Simulation summary

When tetragonal CaAu4Al8Si (I4/mmm, No. 139) is calculated with r2SCAN meta-GGA, the N_3d(EF) of Ca in states/(eV·Ca atom) is 0.21, the N_5d(EF) of Au in states/(eV·Au atom) is 0.039, the N_3p(EF) of Al in states/(eV·Al atom) is 0.23 and the N_3p(EF) of Si in states/(eV·Si atom) is 0.19.
We ran r2SCAN meta-GGA on Nb5Ir4Au (P4/mmm) and found that its N_4d(EF) of Nb in states/(eV·Nb atom) is 0.98, its N_5d(EF) of Ir in states/(eV·Ir atom) is 0.40 and its N_5d(EF) of Au in states/(eV·Au atom) is 0.14.
We ran r2SCAN meta-GGA on tetragonal ScTaNi4Al2 (P4/mmm, No. 123) and found that its N_3d(EF) of Sc in states/(eV·Sc atom) is 0.52, its N_5d(EF) of Ta in states/(eV·Ta atom) is 0.84, its N_3d(EF) of Ni in states/(eV·Ni atom) is 0.65 and its N_3p(EF) of Al in states/(eV·Al atom) is 0.33.
We ran r2SCAN meta-GGA on hexagonal Ca2IrO4 (P-62m, No. 189) and found that its N_3d(EF) of Ca in states/(eV·Ca atom) is 0.019, its N_5d(EF) of Ir in states/(eV·Ir atom) is 0.75 and its N_2p(EF) of O in states/(eV·O atom) is 0.11.
When Ba3Ga2Al3 (Cmcm) is calculated with r2SCAN meta-GGA, the N_5d(EF) of Ba in states/(eV·Ba atom) is 0.50, the N_4s(EF) of Ga in states/(eV·Ga atom) is 0.007, the N_4p(EF) of Ga in states/(eV·Ga atom) is 0.28 and the N_3p(EF) of Al in states/(eV·Al atom) is 0.35.
We ran r2SCAN meta-GGA on tetragonal TiCu2Zn (P4/mmm, No. 123) and found that its N_3d(EF) of Ti in states/(eV·Ti atom) is 1.19, its N_3d(EF) of Cu in states/(eV·Cu atom) is 0.12 and its N_3d(EF) of Zn in states/(eV·Zn atom) is 0.009.
We ran r2SCAN+rVV10 on Tc2O3Br4 (C2/m) and found that its N_4d(EF) of Tc in states/(eV·Tc atom) is 0.28, its N_2p(EF) of O in states/(eV·O atom) is 0.11 and its N_4p(EF) of Br in states/(eV·Br atom) is 0.020.
When tetragonal Sr2Pt4SnSb3 (P-4m2, No. 115) is calculated with r2SCAN meta-GGA, the N_4d(EF) of Sr in states/(eV·Sr atom) is 0.39, the N_5d(EF) of Pt in states/(eV·Pt atom) is 0.35, the N_5s(EF) of Sn in states/(eV·Sn atom) is 0.13, the N_5p(EF) of Sn in states/(eV·Sn atom) is 0.33, the N_5s(EF) of Sb in states/(eV·Sb atom) is 0.063 and the N_5p(EF) of Sb in states/(eV·Sb atom) is 0.46.
When MgPtAl3 (Pnma) is calculated with r2SCAN meta-GGA, the N_5d(EF) of Pt in states/(eV·Pt atom) is 0.14 and the N_3p(EF) of Al in states/(eV·Al atom) is 0.24.
We ran r2SCAN meta-GGA on Ti2CoP (P21/m) and found that its N_3d(EF) of Ti in states/(eV·Ti atom) is 0.85, its N_3d(EF) of Co in states/(eV·Co atom) is 0.67 and its N_3p(EF) of P in states/(eV·P atom) is 0.14.
When hexagonal Sc2MnIr3 (P63/mmc, No. 194) is calculated with r2SCAN meta-GGA, the N_3d(EF) of Sc in states/(eV·Sc atom) is 0.54, the N_3d(EF) of Mn in states/(eV·Mn atom) is 0.52 and the N_5d(EF) of Ir in states/(eV·Ir atom) is 0.55.
When BaZn11Al (C2/m) is calculated with r2SCAN meta-GGA, the N_5d(EF) of Ba in states/(eV·Ba atom) is 0.52, the N_3d(EF) of Zn in states/(eV·Zn atom) is 0.005 and the N_3p(EF) of Al in states/(eV·Al atom) is 0.26.
We ran r2SCAN meta-GGA on Na2CeTiS4 (P2/m) and found that its N_5d(EF) of Ce in states/(eV·Ce atom) is 0.064, its N_4f(EF) of Ce in states/(eV·Ce atom) is 2.48, its N_3d(EF) of Ti in states/(eV·Ti atom) is 0.52 and its N_3p(EF) of S in states/(eV·S atom) is 0.016.
We ran r2SCAN meta-GGA on orthorhombic Ca2IrB10 (Pbam, No. 55) and found that its N_3d(EF) of Ca in states/(eV·Ca atom) is 0.085, its N_5d(EF) of Ir in states/(eV·Ir atom) is 0.36 and its N_2p(EF) of B in states/(eV·B atom) is 0.15.
When tetragonal La6GaSn (P4/mmm, No. 123) is calculated with r2SCAN meta-GGA, the N_5d(EF) of La in states/(eV·La atom) is 1.22, the N_4f(EF) of La in states/(eV·La atom) is 0.13, the N_4s(EF) of Ga in states/(eV·Ga atom) is 0.012, the N_4p(EF) of Ga in states/(eV·Ga atom) is 0.33, the N_5s(EF) of Sn in states/(eV·Sn atom) is 0.011 and the N_5p(EF) of Sn in states/(eV·Sn atom) is 0.20.
We ran r2SCAN meta-GGA on tetragonal Cu4Ag3 (I4/mmm, No. 139) and found that its N_3d(EF) of Cu in states/(eV·Cu atom) is 0.095 and its N_4d(EF) of Ag in states/(eV·Ag atom) is 0.044.
We ran r2SCAN meta-GGA on La6Ag5Al (Cmmm) and found that its N_5d(EF) of La in states/(eV·La atom) is 1.16, its N_4f(EF) of La in states/(eV·La atom) is 0.11, its N_4d(EF) of Ag in states/(eV·Ag atom) is 0.076 and its N_3p(EF) of Al in states/(eV·Al atom) is 0.40.
When ScTi2ZnN (P4/mmm) is calculated with r2SCAN meta-GGA, the N_3d(EF) of Sc in states/(eV·Sc atom) is 0.44, the N_3d(EF) of Ti in states/(eV·Ti atom) is 0.91, the N_3d(EF) of Zn in states/(eV·Zn atom) is 0.016 and the N_2p(EF) of N in states/(eV·N atom) is 0.033.
We ran r2SCAN meta-GGA on tetragonal Sc9In2Al (P4/mmm, No. 123) and found that its N_3d(EF) of Sc in states/(eV·Sc atom) is 0.72, its N_5s(EF) of In in states/(eV·In atom) is 0.003, its N_5p(EF) of In in states/(eV·In atom) is 0.15 and its N_3p(EF) of Al in states/(eV·Al atom) is 0.17.
When tetragonal Cu7Ag3 (P4/mmm, No. 123) is calculated with r2SCAN meta-GGA, the N_3d(EF) of Cu in states/(eV·Cu atom) is 0.096 and the N_4d(EF) of Ag in states/(eV·Ag atom) is 0.043.
When cubic RhCu3 (Pm-3m, No. 221) is calculated with r2SCAN meta-GGA, the N_4d(EF) of Rh in states/(eV·Rh atom) is 1.36 and the N_3d(EF) of Cu in states/(eV·Cu atom) is 0.31.
We ran r2SCAN meta-GGA on trigonal Pd2AuSe3 (P-3m1, No. 164) and found that its N_4d(EF) of Pd in states/(eV·Pd atom) is 0.20, its N_5d(EF) of Au in states/(eV·Au atom) is 0.25 and its N_4p(EF) of Se in states/(eV·Se atom) is 0.27.
We ran r2SCAN meta-GGA on hexagonal Ti6FeAs2 (P-62m, No. 189) and found that its N_3d(EF) of Ti in states/(eV·Ti atom) is 0.65, its N_3d(EF) of Fe in states/(eV·Fe atom) is 0.94, its N_4s(EF) of As in states/(eV·As atom) is 0.003 and its N_4p(EF) of As in states/(eV·As atom) is 0.040.
When monoclinic Zn4Al3 (C2/m, No. 12) is calculated with r2SCAN meta-GGA, the N_3d(EF) of Zn in states/(eV·Zn atom) is 0.011 and the N_3p(EF) of Al in states/(eV·Al atom) is 0.28.